At the r²SCAN+rVV10 with HSE06 band edges level, the Bi2Te2Se(0001)/SiC(110) [F-43m] heterojunction shows a valence-band edge of the film above that of the substrate of 0.50 eV. According to r²SCAN+rVV10 with HSE06 band edges, P-3m1 BaMg2Sb2(0001) on P41212 SiO2(101) has a valence-band edge of the film above that of the substrate of 4.54 eV and a conduction-band edge of the film above that of the substrate of -1.85 eV.